DFT (r2SCAN) predicts that VO(PO4) in P21/c has an energy above hull of 0.0 meV/atom, a cohesive energy of 5.61 eV/atom and a density of 3.29 g/cm³.